Simulation summary

- CoNiCuSi in F-43m, Ni_{Co}^{0}, 32-atom supercell, elemental reference states: PET-OMat-S (machine-learned potential) formation energy -0.19 eV
- Mn2TaTe6 in C2/m: r2SCAN+rVV10 electrons per atom (filled shells, Mn 3d) 5.5, band centre from the Fermi level (filled shells, Mn 3d) -3.48 eV, electrons per atom (filled shells, Ta 5d) 3.9, band centre from the Fermi level (filled shells, Ta 5d) -2.98 eV, electrons per atom (filled shells, Te 5s) 1.9, band centre from the Fermi level (filled shells, Te 5s) -11.40 eV
- Li4MnIrO6 in C2: r2SCAN+U energy above hull 21 meV/atom, density 5.89 g/cm³, formation energy with spin-orbit coupling -1.904 eV/atom
- SrEuTcH6 in F-43m: r2SCAN meta-GGA volume 12.0 Å³ per atom
- Hf12Zr3CrC16 in Im-3m: r2SCAN meta-GGA bulk modulus 237 GPa
- CaV2O4 in Fddd: r2SCAN+U mean spins with what they induce (V) 2 μB
- BaSnSi2O6 in Cmcm, n-type conduction: r2SCAN with spin–orbit coupling Seebeck coefficient at 300 K (doping 1e+18 per cm³) -532 μV/K, Seebeck coefficient at 300 K (doping 1e+19 per cm³) -335 μV/K, Seebeck coefficient at 300 K (doping 1e+20 per cm³) -152 μV/K, Seebeck coefficient at 300 K (doping 1e+21 per cm³) -44 μV/K
- Ba2LaNb5O15 in P4/mbm: r2SCAN meta-GGA resistivity times mean free path along worst axis 88.2 ×10⁻¹⁶ Ω m²